First-principles data

| Crystal | Symmetry | Theory | Result |
|---|---|---|---|
| Cs₂TlCu₂Br₇ | I4/mmm | r2SCAN+rVV10 | states at Fermi level with spin-orbit coupling 0.22 per eV per atom |
| Zr₃MnIr₂ | P4/mmm | r²SCAN | states at Fermi level with spin-orbit coupling 0.61 per eV per atom; cohesive energy with spin-orbit coupling 6.07 eV/atom |
| VWIrPt | Pmmm | r²SCAN | states at Fermi level with spin-orbit coupling 0.51 per eV per atom; cohesive energy with spin-orbit coupling 6.37 eV/atom |
| TaNi₂Te₂S | P2₁/m | r2SCAN+rVV10 | states at Fermi level with spin-orbit coupling 0.50 per eV per atom |
| Rb₂TlSb₂ | C2/m | r2SCAN+rVV10 | states at Fermi level with spin-orbit coupling 0.47 per eV per atom |
| Mg₆Au₅In | Immm | r²SCAN | states at Fermi level with spin-orbit coupling 0.30 per eV per atom |
| Hf₂FeRu | P4/mmm | r²SCAN | states at Fermi level with spin-orbit coupling 0.28 per eV per atom; cohesive energy with spin-orbit coupling 6.19 eV/atom |
| La3Cu2Sn7 | Cmmm | r²SCAN | states at Fermi level with spin-orbit coupling 0.41 per eV per atom |